According to r2SCAN, PdAu3H (space group R-3m) has a volume of the unit cell (hexagonal axes, 30 atoms) of 429.0 Å³.

At the HSE06 level, Sr3CdSn12O16 (space group P3) shows a volume of the unit cell (Z = 1) of 603.8 Å³.

At the PBEsol level, Ba2MgN6Ge6O6 (space group R-3) shows a volume of the unit cell (hexagonal axes) of 924.9 Å³, a number of formula units Z of 3 and a volume per atom of 14.68 Å³.

At the Stillinger-Weber (force field) level, CdSe (space group P63mc) shows a volume of the unit cell (Z = 10) of 553.6 Å³ and a volume per atom of 27.68 Å³.